Simulation summary

GdNpO4 (space group P4/mmm)
functional: r²SCAN
remark: the magnetic order is undecided
maximum local magnetic moment: 6.87 μB
μ0M: 1.36 T
E(lowest non-FM order) − E(FM): 0.0 meV per magnetic atom

Lu8B18O27Cl24 (space group P31m)
functional: r2SCAN+rVV10
density: 3.48 g/cm^3
formation energy ΔEcp relative to the most competing phases: 42 meV atom⁻¹
atomization energy per atom: 5.91 eV per atom

Pt4Al5Si3 (space group I-42m)
functional: r²SCAN
lowest of the three principal plasma energies: 5.89 eV
planar-surface αs: 26 %
−ε′/ε″ (532 nm): 1.25
reflectivity at 532 nm: 57 %
daylight transmittance at a film thickness of 10 nm: 71 %
532 nm reflectivity contrast between light polarizations: 2 points

Ti3ZrN4 (space group P-6m2)
functional: optB88-vdW
V/N: 10.2 Å3/atom

CrCl2 (space group Pnnm)
functional: r²SCAN
maximum local magnetic moment: 3.40 μB
μ0M: 0.00 T
E(lowest non-FM order) − E(FM): -9 meV per magnetic atom
experiment: ordered moment = 3.86 μB (distorted rutile, for Cr)

MgZnGeSe4 (space group I-4)
functional: HSE06
calculated direct band gap: 2.89 eV

Ru2TaIn (space group Fm-3m)
functional: r²SCAN
density: 13.04 g/cm^3
atomization energy per atom: 6.17 eV per atom

WTiC2 (space group P-4m2)
functional: SCAN
V/N: 12.8 Å3/atom

Y2GeSiO7 (space group Cm)
functional: PBE
remark: doubtful
harmonic mean of the directional hole effective masses: 3.120 m0

double perovskite Ba2ScSbO6
functional: r²SCAN
shear elastic modulus: 100.6 GPa
Young's modulus: 248 GPa

PbS3O6 (space group C2)
functional: PBE
net spin moment: 0.00 μB per atom

LiAuSn (space group Pnma)
functional: r²SCAN
density: 9.31 g/cm^3
formation energy ΔEcp relative to the most competing phases: 107 meV atom⁻¹
atomization energy per atom: 3.07 eV per atom
electronic density of states at the Fermi level N(EF): 0.31 per eV per atom